Computed values

r²SCAN predicts that La2SnSi2 (P4/mbm) has a resistivity times mean free path along worst axis of 28.7 ×10⁻¹⁶ Ω m².
r²SCAN gives Pt2TiAl (I4/mmm, tetragonal) a resistivity times mean free path along worst axis of 28.9 ×10⁻¹⁶ Ω m².
r²SCAN predicts that NbGa2 (I41/amd, tetragonal) has a resistivity times mean free path along worst axis of 42.1 ×10⁻¹⁶ Ω m².
r²SCAN predicts that Zr6TaIr5 (Cmmm, orthorhombic) has a resistivity times mean free path along worst axis of 16.2 ×10⁻¹⁶ Ω m².
r²SCAN predicts that CoRhPd4 (C2/m, monoclinic) has a resistivity times mean free path along worst axis of 15.3 ×10⁻¹⁶ Ω m² and a spin polarisation of current of 46 %.
r²SCAN gives Ti8Nb2Rh (C2/m, monoclinic) a resistivity times mean free path along worst axis of 24.6 ×10⁻¹⁶ Ω m².
r²SCAN predicts that Ta5Cu4Ge4 (I4/m, tetragonal) has a resistivity times mean free path along worst axis of 35.7 ×10⁻¹⁶ Ω m².
r²SCAN predicts that Pa2GeAs3 (P-4m2, tetragonal) has a resistivity times mean free path along worst axis of 55.8 ×10⁻¹⁶ Ω m².
r²SCAN predicts that V2W (P-3m1, trigonal) has a resistivity times mean free path along worst axis of 6.47 ×10⁻¹⁶ Ω m² and a spin polarisation of current of 8 %.
r²SCAN predicts that ZrAl3-type Pd3Tl (I4/mmm) has a resistivity times mean free path along worst axis of 43.3 ×10⁻¹⁶ Ω m².
r²SCAN predicts that LiTb5Sn3 (P63/mcm, hexagonal) has a resistivity times mean free path along worst axis of 56.2 ×10⁻¹⁶ Ω m² and a spin polarisation of current of 43 %.
r²SCAN predicts that Pd9Cu2Bi (P4/mmm, tetragonal) has a resistivity times mean free path along worst axis of 19.6 ×10⁻¹⁶ Ω m².
r²SCAN predicts that Sr2Pd6AuGe (C2/m) has a resistivity times mean free path along worst axis of 28.0 ×10⁻¹⁶ Ω m².
r²SCAN gives PrRhC2 (Amm2) a resistivity times mean free path along worst axis of 47.8 ×10⁻¹⁶ Ω m².
r²SCAN gives Ba2PdSi3 (Fmmm, orthorhombic) a resistivity times mean free path along worst axis of 63.1 ×10⁻¹⁶ Ω m².
r²SCAN gives La2MgZn6 (P-3m1, trigonal) a resistivity times mean free path along worst axis of 13.6 ×10⁻¹⁶ Ω m².
r²SCAN gives Ca3Ga2 (Immm, orthorhombic) a resistivity times mean free path along worst axis of 35.4 ×10⁻¹⁶ Ω m².
r²SCAN gives Nb10Ga6N (P-31m, trigonal) a resistivity times mean free path along worst axis of 47.4 ×10⁻¹⁶ Ω m².
r²SCAN gives CoPd9Pt2 (P4/mmm) a resistivity times mean free path along worst axis of 11.9 ×10⁻¹⁶ Ω m² and a spin polarisation of current of 31 %.
r²SCAN predicts that Fe6CoRh (P4/mmm) has a resistivity times mean free path along worst axis of 12.8 ×10⁻¹⁶ Ω m² and a spin polarisation of current of 53 %.
r²SCAN predicts that PaRuZn2 (P21/m, monoclinic) has a resistivity times mean free path along worst axis of 36.4 ×10⁻¹⁶ Ω m².
r²SCAN predicts that Zr4BN (Imma) has a resistivity times mean free path along worst axis of 30.0 ×10⁻¹⁶ Ω m².
r²SCAN gives Ni3Se4 (P-1, triclinic) a resistivity times mean free path along worst axis of 75.7 ×10⁻¹⁶ Ω m².
r²SCAN predicts that Hf2PdZnGe2 (Pmc21) has a resistivity times mean free path along worst axis of 22.7 ×10⁻¹⁶ Ω m².
r²SCAN predicts that NiRhP (P-62m, hexagonal) has a resistivity times mean free path along worst axis of 18.6 ×10⁻¹⁶ Ω m².
r2SCAN+rVV10 predicts that TiTeS (P3m1) has a resistivity times mean free path along worst axis of 248 ×10⁻¹⁶ Ω m².
r²SCAN gives YNiCu4 (P-6m2, hexagonal) a resistivity times mean free path along worst axis of 14.9 ×10⁻¹⁶ Ω m².
r²SCAN gives Mg2Zn3Ga2 (C2/m, monoclinic) a resistivity times mean free path along worst axis of 22.0 ×10⁻¹⁶ Ω m².
r²SCAN predicts that Sc3Ni2IrAl3 (P-62m, hexagonal) has a resistivity times mean free path along worst axis of 26.9 ×10⁻¹⁶ Ω m².
r²SCAN predicts that NaYCu2Sb2 (P-3m1, trigonal) has a resistivity times mean free path along worst axis of 151 ×10⁻¹⁶ Ω m².
r²SCAN predicts that CaMg9Pd3 (C2/m) has a resistivity times mean free path along worst axis of 19.5 ×10⁻¹⁶ Ω m².
r2SCAN+rVV10 predicts that Y4GaPTe2 (P2/m, monoclinic) has a resistivity times mean free path along worst axis of 63.7 ×10⁻¹⁶ Ω m².